First-principles data

formula  space group  theory  result
La2Pd6Ge  R-3m  r2SCAN  dNN(Pd–Ge) 2.50 Å; dNN(La–Pd) 2.97 Å
C4H3CuI2N2  P2_12_12_1  r2SCAN+rVV10  dNN(C–H) 1.08 Å; dNN(C–N) 1.32 Å; dNN(Cu–N) 2.01 Å; dNN(C–I) 2.11 Å; dNN(Cu–I) 2.58 Å